At the r²SCAN level, tetragonal thorium copper germanide (ThCu2Ge2) (space group I4/mmm) shows a number of electrons in occupied 6d states per Th atom of 2.9, a mean energy of the filled thorium 6d states measured from the Fermi level of -3.36 eV, a number of electrons in occupied 5f states per Th atom of 0.6, a mean energy of the filled thorium 5f states measured from the Fermi level of -2.06 eV, a number of electrons in occupied 3d states per Cu atom of 9.7 and a mean energy of the filled copper 3d states measured from the Fermi level of -3.96 eV.
According to r2SCAN with HSE06 band edges, a Cu self-interstitial in orthorhombic Cu2SiS3 (space group Cmc21) has a (1+/1-) charge transition level above the VBM of 1.55 eV and a (1+/1-) charge transition level below the CBM of 0.84 eV.
At the HSE level, monoclinic lithium gadolinium iridium oxide (LiGd2IrO6) (space group P21/c) shows a computed lowest direct bandgap of 1.24 eV.
According to LAK, tetragonal Sr2Cs2PAs (space group P4mm) has a ΔHf of -0.9 eV atom⁻¹.
According to r2SCAN+rVV10, rhombohedral lithium beryllium phosphide (LiBeP) (space group R3m) has a computed VBM–CBM gap of 1.6 eV.
At the r²SCAN level, MgNi4Cu (space group F-43m) shows an abs. cross section per particle volume (small sphere in water, 400–700 nm) of 18 μm²/μm³ and an abs. cross section per particle volume (small sphere in water, 700–1350 nm) of 4.4 μm²/μm³.
At the r2SCAN+rVV10 level, CaS (100)/cubic SrZrO3 (100) shows a shortest distance across the interface of 2.34 Å and an interface dipole of 1.88 eV.
According to r²SCAN, tetragonal intermetallic ZrCuGa2 (space group P4/mmm) has an imaginary part of the dielectric constant due to interband transitions at 3 eV of 16 and an imaginary part of the dielectric constant due to interband transitions at 5 eV of 12.
At the r2SCAN+rVV10 level, the 2D heterostructure LaOCl/MoSTe shows a binding energy between the layers of 13.2 meV Å⁻², an interfacial distance of 3.62 Å and an interface dipole of -0.0545 eV.
At the r²SCAN level, monoclinic intermetallic Zr2Co2Ga (space group C2/c) shows a mean atomic volume of 16 Å^3/atom.
According to HSE, MgCd3SeTe3 (space group P3m1) has a lowest zone-center optical phonon frequency (negative if imaginary) of 26.09 1/cm.
At the r²SCAN level, interstitial F in glassy Ga2O3 (mean across sites) (remark: the same calculation in HSE06 failed its lab check; a learned potential made the glass) shows a (0/1-) charge transition level above the VBM of 0.30 eV.